First-principles data

| compound | symmetry | method | result |
|---|---|---|---|
| Heusler InCu<sub>2</sub>Ti | Fm-3m | LDA | density of electronic states g(E) within roughly 0.2 eV on either side of the Fermi level 0.466 states/eV per atom; avg. Fermi velocity v<sub>F</sub> 4.546 10⁵ m/s |
| TaSb2 | I4/mcm | PBE | density of electronic states g(E) within roughly 0.2 eV on either side of the Fermi level 0.594 states/eV per atom |